Calculated properties

trigonal vanadium dioxide fluoride in P31 by DFT (r2SCAN) → ⟨V_Bader⟩(V) 6.4 Å3, ⟨V_Bader⟩(O) 14.3 Å3, ⟨V_Bader⟩(F) 13.3 Å3
triclinic (N2H5)4(P4O12) in P-1 by r2SCAN+rVV10 → ⟨V_Bader⟩(P) 3.0 Å3, ⟨V_Bader⟩(O) 17.1 Å3, ⟨V_Bader⟩(N) 13.6 Å3, ⟨V_Bader⟩(H) 2.8 Å3
cubic Sr-Pd-In compound SrPd4In in F-43m by DFT (r2SCAN) → ⟨V_Bader⟩(Sr) 16.5 Å3, ⟨V_Bader⟩(Pd) 18.9 Å3, ⟨V_Bader⟩(In) 20.9 Å3
tetragonal potassium platinum hydride (K2PtH4) in P42/mnm by DFT (r2SCAN) → ⟨V_Bader⟩(K) 22.4 Å3, ⟨V_Bader⟩(Pt) 31.3 Å3, ⟨V_Bader⟩(H) 11.2 Å3